- FeAlGe [I4mm]: AM05 (remark: doubtful: it includes the strain energy of another functional's geometry) total-energy difference E − E_P4/nmm 53.57 meV per atom